Calculated properties

formula; space group; method; result
CrNi2Ir intermetallic; P4/nmm, tetragonal; DFT-r2SCAN; "maximum on-site magnetic moment 2.27 μB; saturation magnetisation μ_0M_s 0.00 T; magnitude of the spin polarisation of the Fermi-level density of states 0.00 %; min(E_non-FM) − EFM -238 meV per magnetic atom"
BaMgAgAl2 intermetallic; Imm2, orthorhombic; DFT-r2SCAN; "number of 5p electrons per barium atom in filled states 6.0; normalized first moment of the occupied Ba 5p projected density of states about EF -13.58 eV; number of 4d electrons per silver atom in filled states 9.8; normalized first moment of the occupied Ag 4d projected density of states about EF -5.23 eV; number of 3p electrons per aluminum atom in filled states 2.8; normalized first moment of the occupied Al 3p projected density of states about EF -2.09 eV"